First-principles data

We ran HSE06 on F on S's site next to P on S's site in 2H-MoS2 in P63/mmc and found that its (0/1-) acceptor level above the valence band is 1.00 eV and its (0/1-) acceptor level below the conduction band is 0.43 eV. We ran r²SCAN+rVV10 with HSE06 band edges on a film of CsCl-type VTc(110) on tetragonal GeO2(100) (remark: this method failed a lab check: a barrier's change between two metals on one substrate) and found that its Schottky barrier Φn is -0.00793 eV and its Schottky barrier Φp is 3.76 eV. We ran PBEsol on Sn3PbGe4Si4 in P1 and found that its enthalpy of formation is 0.12 eV per atom. When monoclinic ordered Al0.5Ga1.5SSe2 in Cm, monoclinic is calculated with DD-r²SCANH+SOC, the calculated minimum direct band gap is 3.455 eV. When triclinic C10H9ClN4S in P-1, triclinic is calculated with r²SCAN+rVV10, the H–N nearest-neighbor distance is 1.03 Å, the C–H nearest-neighbor distance is 1.08 Å, the C–N nearest-neighbor distance is 1.28 Å, the closest N–N contact distance is 1.37 Å, the closest C–C contact distance is 1.38 Å and the C–S nearest-neighbor distance is 1.68 Å. We ran r2SCAN on orthorhombic Bi3LaRh2 in Pmc2_1, orthorhombic and found that its La 5d contribution to N(EF) in states per eV per La atom is 0.60, its La 4f contribution to N(EF) in states per eV per La atom is 0.065, its Rh 4d contribution to N(EF) in states per eV per Rh atom is 0.50, its Bi 6s contribution to N(EF) in states per eV per Bi atom is 0.041 and its Bi 6p contribution to N(EF) in states per eV per Bi atom is 0.57. When rhombohedral Cl6CsSb in R-3, rhombohedral is calculated with PBEsol, the calculated minimum direct band gap is 2.097 eV. When rhombohedral Au2Ga2Mg2Ti in R-3m, rhombohedral is calculated with LDA, the density of states within about 0.2 eV of the Fermi energy is 0.535 states/eV per atom. When a (001)-oriented monoclinic Cl2Ge3La3 surface in C2/m, monoclinic (top layer Ge, then Cl) is calculated with r²SCAN+rVV10, the shift of the outer Ge atoms toward the vacuum, relative to the slab midplane is -0.10 Å. When tetragonal RhSn2 in I4/mcm, tetragonal (temperature: 600 K) is calculated with r2SCAN, the upper cut-off frequency enclosing 50% of the integrated spectral thermal conductivity κ(ω) is 55 cm^-1 and the upper cut-off frequency enclosing 90% of the integrated spectral thermal conductivity κ(ω) is 130 cm^-1. When the point defect Cl_O in glassy Si2N2O (⟨…⟩ over sites) is calculated with HSE06 (remark: this method failed its lab check in oxides; a learned potential made the glass), the effective electron–electron correlation energy U (charge state 0) is -0.47 eV. When monoclinic AuO4P in C2/c, monoclinic is calculated with r2SCAN, the stiffness coefficient c11 is 94.6 GPa, the stiffness coefficient c12 is 25.7 GPa, the stiffness coefficient c13 is 34.3 GPa, the stiffness coefficient c22 is 28.1 GPa, the stiffness coefficient c23 is 23.3 GPa and the stiffness coefficient c33 is 80.4 GPa. When p-type carriers in trigonal GaInO6Te in P-31c, trigonal is calculated with r²SCAN with spin–orbit coupling (remark: The holes are so heavy that they may hop rather than move in bands, which the calculation assumes), the thermopower at 900 K for a doping level of 1e+18 cm⁻³ is 922 uV/K, the thermopower at 900 K for a doping level of 1e+19 cm⁻³ is 724 uV/K, the thermopower at 900 K for a doping level of 1e+20 cm⁻³ is 526 uV/K and the thermopower at 900 K for a doping level of 1e+21 cm⁻³ is 327 uV/K. We ran r2SCAN on monoclinic HfMnZn11 in C2/m, monoclinic and found that its Hf 5d contribution to N(EF) in states per eV per Hf atom is 0.83, its Mn 3d contribution to N(EF) in states per eV per Mn atom is 0.55 and its Zn 3d contribution to N(EF) in states per eV per Zn atom is 0.007. When MgLa2Y in P4mm (-1.6% biaxial strain in the (001) plane) is calculated with WC, the calculated E_gap is 0.00 eV. We ran WC on the (001) surface of BaPd4Ge4 in I4/m (4.8 Å film) and found that its vacuum work function is 4.66 eV. We ran DD-RSH-CAM on the point defect P_Se in monoclinic Se3Zr in P2_1/m, monoclinic (Wyckoff 2e, x = 0.04, y = 0.25, z = 0.83) and found that its (0/1-) acceptor level above the valence band is 0.56 eV and its (0/1-) acceptor level below the conduction band is 0.54 eV. When Zr2SnPt in Amm2 (1 + 1 superlattice) is calculated with HSE06, the density of states within about 0.4 eV of the Fermi energy is 0.745 states/eV per atom. We ran r2SCAN on Ca4Pd4As3 in C2/c and found that its Ca 3d contribution to N(EF) in states per eV per Ca atom is 0.15, its Pd 4d contribution to N(EF) in states per eV per Pd atom is 0.26, its As 4s contribution to N(EF) in states per eV per As atom is 0.023 and its As 4p contribution to N(EF) in states per eV per As atom is 0.41. When monoclinic IrO6SnSr2 in P2_1/c, monoclinic is calculated with r2SCAN, the energy above the convex hull is 56 meV per atom, the cohesive energy Ec is 5.21 eV per atom, the mass per unit volume is 7.54 g/cm^3 and the SOC-corrected formation energy is -2.124 eV per atom. When Li2MnSiS4 in I-4 is calculated with r2SCAN, the Bader partial charge averaged over Li sites is 0.89 e, the Bader partial charge averaged over Mn sites is 1.23 e, the Bader partial charge averaged over Si sites is 2.71 e and the Bader partial charge averaged over S sites is -1.43 e. We ran r2SCAN on tetragonal AlGe7Ti4 in I-4m2, tetragonal and found that its mean imaginary part of the interband dielectric function from 800 to 2500 nm is 35. When Ba2Au4Ge3As in P-4m2 is calculated with r2SCAN, the interband part of Im ε(ω) at a photon energy of 3 eV is 11 and the interband part of Im ε(ω) at a photon energy of 5 eV is 7.2. We ran r2SCAN on Pd5Ga in Cmmm and found that its Pd 4d orbital occupancy per atom is 9.3, its occupied Pd 4d band center relative to the Fermi level is -2.63 eV, its Ga 4s orbital occupancy per atom is 1.2, its occupied Ga 4s band center relative to the Fermi level is -6.93 eV, its Ga 4p orbital occupancy per atom is 2.0 and its occupied Ga 4p band center relative to the Fermi level is -3.92 eV.